DFT results

formula  space group  functional  result
molybdenum sulfoselenide  No. 187  r2SCAN+rVV10  single-crystal elastic constant C11 209 GPa; single-crystal elastic constant C12 52.5 GPa; single-crystal elastic constant C13 11.0 GPa; single-crystal elastic constant C33 48.6 GPa; single-crystal elastic constant C44 15.5 GPa
CeNi  No. 63  r2SCAN  single-crystal elastic constant C44 23.4 GPa; single-crystal elastic constant C55 12.7 GPa; single-crystal elastic constant C66 10.6 GPa
Ti4AuC2  No. 63  r2SCAN  single-crystal elastic constant C11 345 GPa; single-crystal elastic constant C12 138 GPa; single-crystal elastic constant C13 105 GPa; single-crystal elastic constant C22 311 GPa; single-crystal elastic constant C23 129 GPa; single-crystal elastic constant C33 319 GPa
Ba5SnBi2  No. 62  r2SCAN+rVV10  single-crystal elastic constant C11 30.6 GPa; single-crystal elastic constant C12 14.6 GPa; single-crystal elastic constant C13 9.9 GPa; single-crystal elastic constant C22 47.3 GPa; single-crystal elastic constant C23 23.2 GPa; single-crystal elastic constant C33 39.1 GPa
La2GaP  No. 63  r2SCAN+rVV10  single-crystal elastic constant C11 107 GPa; single-crystal elastic constant C12 47.5 GPa; single-crystal elastic constant C13 47.3 GPa; single-crystal elastic constant C22 95.0 GPa; single-crystal elastic constant C23 33.9 GPa; single-crystal elastic constant C33 118 GPa
YAgTeS  No. 4  r2SCAN+rVV10  single-crystal elastic constant C44 39.8 GPa; single-crystal elastic constant C55 30.4 GPa; single-crystal elastic constant C66 31.1 GPa; single-crystal elastic constant C15 -2.2 GPa; single-crystal elastic constant C25 2.3 GPa; single-crystal elastic constant C35 -6.4 GPa
Ca2GeSi2  C2/m  r2SCAN  single-crystal elastic constant C11 77.7 GPa; single-crystal elastic constant C12 39.0 GPa; single-crystal elastic constant C13 31.5 GPa; single-crystal elastic constant C22 82.6 GPa; single-crystal elastic constant C23 35.7 GPa; single-crystal elastic constant C33 108 GPa
magnesium chloroaluminate  No. 15  r2SCAN+rVV10  single-crystal elastic constant C46 -3.3 GPa